When RbCuAl(PO4)2 (P21/c) is calculated with r2SCAN, the ΔE to next VB (same spin) is 0.00 eV.